r2SCAN predicts that Y5Cu2Sb [I4/mcm] has a Fermi-level density of states g(E<sub>F</sub>) in the presence of SOC of 0.88 per eV per atom.

r2SCAN gives Sc5Sb3S [P63/mcm] a Fermi-level density of states g(E<sub>F</sub>) in the presence of SOC of 0.62 per eV per atom.

r2SCAN predicts that GaIr<sub>5</sub> [Cmmm] has a Fermi-level density of states g(E<sub>F</sub>) in the presence of SOC of 0.77 per eV per atom.

r2SCAN predicts that AuCu3-type Sn<sub>3</sub>Yb has a Fermi-level density of states g(E<sub>F</sub>) in the presence of SOC of 0.38 per eV per atom.

r²SCAN+U predicts that Sr4Ta3VO12 [Im-3m] has a Fermi-level density of states g(E<sub>F</sub>) in the presence of SOC of 0.13 per eV per atom.

r²SCAN+rVV10 predicts that NpSbTe [P4/nmm] has a Fermi-level density of states g(E<sub>F</sub>) in the presence of SOC of 0.19 per eV per atom.

r2SCAN predicts that Bi<sub>2</sub>Pd<sub>9</sub>V [P4/mmm] has a Fermi-level density of states g(E<sub>F</sub>) in the presence of SOC of 0.65 per eV per atom.

r²SCAN+rVV10 gives NiFe2Te2 [Ibam] a Fermi-level density of states g(E<sub>F</sub>) in the presence of SOC of 0.08 per eV per atom.

r2SCAN predicts that Pt<sub>2</sub>LaLiGe<sub>2</sub> [P-3m1] has a Fermi-level density of states g(E<sub>F</sub>) in the presence of SOC of 0.36 per eV per atom.

r2SCAN gives TiMnNi2Ir2Al2 [P-4m2] a Fermi-level density of states g(E<sub>F</sub>) in the presence of SOC of 0.39 per eV per atom and a SOC-corrected cohesive energy of 5.37 eV per atom.

r2SCAN gives TaCrIr2 [I4/mmm] a Fermi-level density of states g(E<sub>F</sub>) in the presence of SOC of 0.66 per eV per atom and a SOC-corrected cohesive energy of 6.45 eV per atom.

r2SCAN gives Sr2TiPt4Sn3 [P-4m2] a Fermi-level density of states g(E<sub>F</sub>) in the presence of SOC of 0.47 per eV per atom.

r2SCAN predicts that SnIrMgCa [Cmc2<sub>1</sub>] has a Fermi-level density of states g(E<sub>F</sub>) in the presence of SOC of 0.40 per eV per atom.

r2SCAN gives Ir3Zn4 [P63/m] a Fermi-level density of states g(E<sub>F</sub>) in the presence of SOC of 0.45 per eV per atom and a SOC-corrected cohesive energy of 3.73 eV per atom.

r2SCAN predicts that CuAuNb2S4 [P-3m1] has a Fermi-level density of states g(E<sub>F</sub>) in the presence of SOC of 0.01 per eV per atom.

r2SCAN gives Au<sub>4</sub>Cu<sub>2</sub>Pd<sub>3</sub> [C2/m] a Fermi-level density of states g(E<sub>F</sub>) in the presence of SOC of 0.29 per eV per atom.

r2SCAN predicts that Ga<sub>3</sub>Ti<sub>7</sub>Hf<sub>3</sub>Sb<sub>3</sub> [P-62m] has a Fermi-level density of states g(E<sub>F</sub>) in the presence of SOC of 0.52 per eV per atom.

r²SCAN+rVV10 predicts that AuZn<sub>2</sub>Te<sub>3</sub> [Cc] has a Fermi-level density of states g(E<sub>F</sub>) in the presence of SOC of 0.40 per eV per atom.

r²SCAN+rVV10 gives MnI<sub>2</sub>Br<sub>5</sub> [I4] a Fermi-level density of states g(E<sub>F</sub>) in the presence of SOC of 0.20 per eV per atom.

r2SCAN predicts that PtNi<sub>8</sub> [I4/mmm] has a Fermi-level density of states g(E<sub>F</sub>) in the presence of SOC of 1.21 per eV per atom and a SOC-corrected cohesive energy of 4.66 eV per atom.

r2SCAN predicts that Y<sub>2</sub>Ge<sub>2</sub>Bi [P4/mbm] has a Fermi-level density of states g(E<sub>F</sub>) in the presence of SOC of 0.47 per eV per atom.

r²SCAN+rVV10 gives PaAcK<sub>2</sub>Te<sub>4</sub> [P2/m] a Fermi-level density of states g(E<sub>F</sub>) in the presence of SOC of 0.32 per eV per atom.

r²SCAN+rVV10 predicts that Nd5Sb3 [P63/mcm] has a Fermi-level density of states g(E<sub>F</sub>) in the presence of SOC of 0.84 per eV per atom.

r2SCAN gives uranium diarsenide (UAs<sub>2</sub>) [Pnma] a Fermi-level density of states g(E<sub>F</sub>) in the presence of SOC of 0.37 per eV per atom.

r2SCAN gives BaNi2Bi2 [I4/mmm] a Fermi-level density of states g(E<sub>F</sub>) in the presence of SOC of 0.58 per eV per atom.

r2SCAN gives ZnPtPdLa<sub>2</sub> [P2<sub>1</sub>/m] a Fermi-level density of states g(E<sub>F</sub>) in the presence of SOC of 0.61 per eV per atom.

r2SCAN gives PtPdMg<sub>2</sub> [Cmmm] a Fermi-level density of states g(E<sub>F</sub>) in the presence of SOC of 0.21 per eV per atom.

r2SCAN gives Ir<sub>6</sub>TaZr [P4/mmm] a Fermi-level density of states g(E<sub>F</sub>) in the presence of SOC of 0.47 per eV per atom and a SOC-corrected cohesive energy of 7.21 eV per atom.

r2SCAN predicts that CuSnVS4 [Imma] has a Fermi-level density of states g(E<sub>F</sub>) in the presence of SOC of 0.19 per eV per atom.

r2SCAN predicts that SnAgPd<sub>4</sub> [C2/m] has a Fermi-level density of states g(E<sub>F</sub>) in the presence of SOC of 0.39 per eV per atom.

r2SCAN gives Ir<sub>5</sub>Rh [P4/mmm] a Fermi-level density of states g(E<sub>F</sub>) in the presence of SOC of 0.91 per eV per atom and a SOC-corrected cohesive energy of 6.22 eV per atom.

r2SCAN gives Ru<sub>5</sub>MnTa<sub>6</sub> [Immm] a Fermi-level density of states g(E<sub>F</sub>) in the presence of SOC of 0.66 per eV per atom and a SOC-corrected cohesive energy of 6.90 eV per atom.